First-principles data

With r2SCAN+rVV10, we obtain for amorphous 51In2O3–32Ga2O3–17Al2O3 (mol%) (remark: a learned potential made the glass) a cv (harmonic, 100 K) of 0.181 J/(g K), a cv (harmonic, 150 K) of 0.269 J/(g K), a cv (harmonic, 200 K) of 0.338 J/(g K), a cv (harmonic, 250 K) of 0.390 J/(g K), a cv (harmonic, 300 K) of 0.429 J/(g K) and a cv (harmonic, 400 K) of 0.479 J/(g K). With r²SCAN, we obtain for HfZrCB (space group P4/mmm) a density of 8.996 g/cm^3, a nearest-neighbor distance averaged over all atoms of 2.375 Å, a unit-cell edge length a of 3.372 Å, a c of 4.749 Å and an average of the 6 shortest interatomic distances from the B site of 2.381 Å.